DFT results

| Crystal | Symmetry | Functional | Result |
|---|---|---|---|
| PdTeS | C2/m | r2SCAN | resistivity times mean free path along worst axis 91.2 ×10⁻¹⁶ Ω m² |
| GaTb | Cmcm | r2SCAN | resistivity times mean free path along worst axis 31.2 ×10⁻¹⁶ Ω m²; spin polarisation of current 38 % |